DFT results

We ran DFT (r2SCAN) on MoInO4 (P21/c, monoclinic) and found that its cell volume per atom is 12.1 Å³ per atom.